Calculated properties

Q: What does PET-OMat-S+D3(BJ) (machine-learned potential) give for Zn2Hg3Te5 in I-4m2?
A: The lowest q = 0 optical phonon frequency ν_opt (minus sign if imaginary) is 16.40 cm^-1.

Task: estimate the HSE06 hybrid DFT result for TaCo2B2 in I4/mmm (under biaxial strain of -2.25% in the (110) plane).
Answer: lowest q = 0 optical phonon frequency ν_opt (minus sign if imaginary) 160.4 cm^-1